As2 Ge5 Te8 (P-3m1) by r²SCAN+rVV10 → formation energy relative to the convex hull 37 meV atom⁻¹, cohesive energy Ec 3.11 eV per atom, N(EF) 0.004 per eV per atom, bare electronic specific heat coefficient γ 0.1 mJ/(mol K²), ρ 6.33 g/cm^3, formation enthalpy with spin-orbit coupling -0.006 eV per atom; vs lab value: density 6.2 g/cm³ (trigonal, direct measurement)
Ag6 F8 Rh1 (R-3m) by r²SCAN → formation energy relative to the convex hull 77 meV atom⁻¹, cohesive energy Ec 3.20 eV per atom, N(EF) 0.20 per eV per atom, bare electronic specific heat coefficient γ 7.0 mJ/(mol K²), ρ 7.06 g/cm^3
Fe1 Rh3 (P63/mmc) by r²SCAN → formation energy relative to the convex hull 20 meV atom⁻¹, N(EF) 0.70 per eV per atom, bare electronic specific heat coefficient γ 6.60 mJ/(mol K²), ρ 11.25 g/cm^3
Ga2 La1 Pt1 Rh1 (P4/nmm) by r²SCAN → formation energy relative to the convex hull 0.0 meV atom⁻¹, cohesive energy Ec 5.17 eV per atom, N(EF) 0.43 per eV per atom, bare electronic specific heat coefficient γ 5.00 mJ/(mol K²), ρ 10 g/cm^3, formation enthalpy with spin-orbit coupling -1.019 eV per atom
Ga3 La2 Si1 (Pmm2) by r²SCAN → formation energy relative to the convex hull 0.0 meV atom⁻¹, cohesive energy Ec 4.34 eV per atom, N(EF) 0.38 per eV per atom, bare electronic specific heat coefficient γ 5.34 mJ/(mol K²), ρ 6.16 g/cm^3
Ge3 Ir1 Sr3 (Cmcm) by r²SCAN → formation energy relative to the convex hull 90 meV atom⁻¹, cohesive energy Ec 4.07 eV per atom, N(EF) 0.45 per eV per atom, bare electronic specific heat coefficient γ 7.49 mJ/(mol K²), ρ 6.43 g/cm^3, formation enthalpy with spin-orbit coupling -0.617 eV per atom
Li2 O39 V18 (C2/m) by r²SCAN+U → formation energy relative to the convex hull 29 meV atom⁻¹, N(EF) 0.10 per eV per atom, bare electronic specific heat coefficient γ 13.6 mJ/(mol K²), ρ 3.87 g/cm^3
Cr1 Cu1 Ni1 O4 (Imma) by r²SCAN+U → formation energy relative to the convex hull 27 meV atom⁻¹, N(EF) 0.25 per eV per atom, bare electronic specific heat coefficient γ 4.20 mJ/(mol K²), ρ 5.66 g/cm^3